First-principles data

Q: What does GGA-PBE give for CsW2S6 [Fd-3m]?
A: The cell volume (72 atoms) is 2005 Å³.

Task: estimate the r²SCAN result for rhombohedral Lu6UO12.
Answer: unit-cell volume (hexagonal axes, 57 atoms) 766.3 Å³

Q: What does MACE-MPA-0 (machine-learned potential) give for Sn2Pb7Si [Cm]?
A: The cell volume is 766.4 Å³ and the number of atoms in the cell is 20.

Q: What does GGA-PBEsol give for BiAlO3 [Pcca]?
A: The unit cell volume is 264.7 Å³, the number of formula units Z is 4 and the volume per atom is 13.24 Å³.

Q: What does GGA-PBE give for ZrP2S6 [P42/m]?
A: The volume of the unit cell is 455.4 Å³ and the number of formula units Z is 2.

Q: What does r²SCAN give for LiSi2N3 [Imm2]?
A: The volume of the conventional unit cell is 115.1 Å³ and the number of atoms in the cell is 12.

Task: estimate the r²SCAN result for ZrTiIr [Imma].
Answer: unit-cell volume (12 atoms) 210.3 Å³

Q: What does Stillinger-Weber (force field) give for Cd4ZnSTe2Se2 [C2]?
A: The unit-cell volume is 1136 Å³ and the number of formula units Z is 4.

Q: What does rSCAN give for Hf2VPt [P4/mmm]?
A: The unit cell volume (4 atoms) is 70.20 Å³ and the volume per atom is 17.55 Å³.

Q: What does r2SCAN+rVV10 give for Li2P2Se6 [C2/m]?
A: The cell volume V is 492.8 Å³ and the number of atoms in the cell is 20.

Q: What does BLYP give for Er2CdS4 spinel?
A: The unit cell volume is 1480 Å³, the number of formula units Z is 8 and the volume per atom is 26.43 Å³.

Q: What does GGA-PBEsol give for SnSSe [Cc]?
A: The conventional cell volume is 348.1 Å³ and the number of formula units Z is 4.